[r2SCAN+rVV10] tungsten telluride (WTe₂) [R3m, rhombohedral]: shear modulus G = 28.7 GPa, modulus of elasticity = 69.4 GPa, Poisson's ratio ν = 0.21, volumetric mass density = 9.38 g/cc, hydrostatic bulk modulus = 32.0 GPa, universal anisotropy index A^U = 3.0; vs experiment: WTe2 (Pmn21): Young's modulus 149.1 GPa (monolayer), density 9.43 g/cm³